Calculated properties

| compound | method | CIELAB lightness L* | a* (CIELAB colour) | b* value | C*ab |
|---|---|---|---|---|---|
| CdI2-type titanium ditelluride | r2SCAN+rVV10 | 66 | -1 | -3 | 3 |